Calculated properties

Au4Rb4Se2TeS (space group No. 44) by PBEsol → volume 32.6 Å³/atom
Sr0.5Pb0.5Zr0.75Hf0.25O3–BaTiO3 heterointerface on BaTiO3(001) by a dielectric-dependent hybrid with spin–orbit coupling → hole barrier from the first layer into the second 0.471 eV, calculated first layer's gap 3.957 eV, calculated second layer's gap 3.187 eV
Cu3Sc2 (space group No. 43) by r2SCAN → volume 16.1 Å³/atom
Ni2ZnK3F9 (space group No. 123) by r²SCAN+U → electron density of states mass 7.7 m_e, effective density of conduction states at 300 K 5.4e+20 per cm³, distance to the next conduction band of its spin 0.00 eV, hole mass 1.2 m_e, hole density of states mass 2.0 m_e, effective density of valence states at 300 K 7.1e+19 per cm³
Pt4PdTe8 (space group No. 166) by r²SCAN+rVV10 → unscreened plasma energy of free electrons 3.29 eV, least unscreened plasma energy over polarisations 3.23 eV, lowest plasmon 18.32 eV, plasmonic quality −ε1/ε2 at 633 nm 0.18, sunlight absorbed by an opaque piece 44 %, daylight through a 10 nm film 27 %
C13H16O (space group Cc) by r²SCAN+rVV10 → elastic constant (C46) -0.6 GPa
In2O3 (space group No. 60), uniaxial [010] strain of +1.5% by PBEsol → lowest optical phonon at the zone centre (negative if imaginary) 93.02 cm⁻¹
PdBaO3 (space group No. 12) by r2SCAN → energy above hull 26 meV/atom, cohesive energy 4.57 eV/atom, density 6.79 g/cm³
PtZnMgO4 (space group No. 74) by HSE06 → electronic permittivity 4.48, refractive index 2.12, birefringence 0.327, reflectance below the gap 0.128, electronic polarisability 9.85 Å³ per formula unit
half-Heusler NiHoSb by HSE06 → undoped carriers of each sign (300 K) 7.3e+15 per cm³, undoped carriers of each sign (600 K) 1.4e+18 per cm³, undoped carriers of each sign (900 K) 9.9e+18 per cm³
Ru3Pt5 (space group P4/mmm) by r2SCAN → states at Fermi level with spin-orbit coupling 1.21 per eV per atom, cohesive energy with spin-orbit coupling 5.48 eV/atom
Ti4Ru5Ge (space group P4/mmm) by r2SCAN → interband ε2 (3 eV) 33, interband ε2 (5 eV) 14